First-principles data

chromium antimony trisulfide [Pnma, orthorhombic]; r2SCAN meta-GGA; spin polarisation of the current along its most favourable direction: 0.00 %; largest altermagnetic splitting between spin-up and spin-down bands: 0.00 eV; mean altermagnetic spin-splitting energy ⟨ΔE⟩: 0.000 eV; energy by which the lowest altermagnetic ordering is favored over its best non-AM competitor: -3.1 meV per magnetic atom